{"compound": "AuCuPd2V6", "space_group": "Amm2, orthorhombic", "method": "HSE06 hybrid DFT", "cell volume (Z = 2) [Å³]": 274.7}
{"compound": "Zr4IrBi2", "space_group": "I4/mcm", "method": "r2SCAN meta-GGA", "cell volume (28 atoms) [Å³]": 674.2, "volume per atom [Å³]": 24.08}
{"compound": "Ba2In5Sn12", "space_group": "Fd-3m, cubic", "method": "r2SCAN meta-GGA", "cell volume (152 atoms) [Å³]": 5566}
{"compound": "NaSrSb", "space_group": "P63/mmc", "method": "rSCAN", "cell volume (6 atoms) [Å³]": 191.8, "volume per atom [Å³]": 31.97}
{"compound": "Al2GaInN4", "space_group": "I-42m, tetragonal", "method": "PBE+D3(BJ)", "cell volume [Å³]": 190.6, "number of formula units Z": 2}
{"compound": "CoIr", "space_group": "Fddd, orthorhombic", "method": "r2SCAN meta-GGA", "cell volume [Å³]": 202.0, "number of formula units Z": 8}
{"compound": "Dy2Se2Te", "space_group": "Pnma, orthorhombic", "method": "r²SCAN+rVV10", "cell volume (Z = 4) [Å³]": 524.4}
{"compound": "Mg2Ru2Y", "space_group": "I4/mmm, tetragonal", "method": "r²SCAN+rVV10", "cell volume (10 atoms) [Å³]": 198.7}
{"compound": "O6TiVZr", "space_group": "P212121, orthorhombic", "method": "r²SCAN+U", "cell volume (Z = 4) [Å³]": 376.9}
{"compound": "Cd8Cr4Lu", "space_group": "I4/mmm, tetragonal", "method": "DFT (PBE)", "cell volume [Å³]": 533.0, "number of formula units Z": 2, "volume per atom [Å³]": 20.50}
{"compound": "AlGaPZr6", "space_group": "P-6, hexagonal", "method": "DFT (PBEsol)", "cell volume (Z = 1) [Å³]": 176.8}
{"compound": "Ti4CN3", "space_group": "Pmmm", "method": "DFT-LDA", "cell volume [Å³]": 73.98, "number of formula units Z": 1}
{"compound": "RuCrP2", "space_group": "Pmc21", "method": "DFT (PBEsol)", "cell volume (Z = 2) [Å³]": 98.96, "volume per atom [Å³]": 12.37}
{"compound": "O4SiSn", "space_group": "Cmmm, orthorhombic", "method": "HSE06 hybrid DFT", "cell volume [Å³]": 117.6, "number of atoms in the cell": 12}
{"compound": "Hg2SSe", "space_group": "R3m", "method": "PBE+D3", "cell volume (hexagonal axes, 12 atoms) [Å³]": 333.1, "volume per atom [Å³]": 27.75}
{"compound": "MgO3Ti", "space_group": "P4mm, tetragonal", "method": "r2SCAN meta-GGA", "cell volume (Z = 1) [Å³]": 61.99}
{"compound": "BeHg3Te2S2", "space_group": "Cmm2", "method": "DFT (PBEsol)", "cell volume (Z = 2) [Å³]": 420.6}
{"compound": "H6Na2Ni", "space_group": "Fm-3m, cubic", "method": "r²SCANh", "cell volume (36 atoms) [Å³]": 347.8, "volume per atom [Å³]": 9.660}
{"compound": "Ti2Co2Ni", "space_group": "Cmcm", "method": "r2SCAN meta-GGA", "cell volume [Å³]": 255.4, "number of atoms in the cell": 20, "volume per atom [Å³]": 12.77}
{"compound": "BiZrO4", "space_group": "P-1", "method": "r²SCAN+rVV10", "cell volume [Å³]": 313.2, "number of atoms in the cell": 24}
{"compound": "As2TiZr", "space_group": "P-3m1, trigonal", "method": "AM05", "cell volume [Å³]": 147.2, "number of formula units Z": 2}
{"compound": "Mg4S2Se2TeZn", "space_group": "Cm, monoclinic", "method": "r2SCAN meta-GGA", "cell volume [Å³]": 506.1, "number of formula units Z": 2}
{"compound": "C2ScTi", "space_group": "R-3m, rhombohedral", "method": "SevenNet-0 (machine-learned potential)", "cell volume (hexagonal axes, 12 atoms) [Å³]": 137.4}
{"compound": "CdSe6Zn5", "space_group": "Amm2, orthorhombic", "method": "SevenNet-0+D3(BJ) (machine-learned potential)", "cell volume (Z = 2) [Å³]": 611.1}